Sn6GeO8 in P63mc / r²SCAN / cell volume V (Z = 2) 579.9 Å³
AlNTiV in P-6m2 / PET-MAD-S 1.6 (machine-learned potential) / cell volume V 98.60 Å³ / number of atoms in the cell 8 / volume per atom 12.33 Å³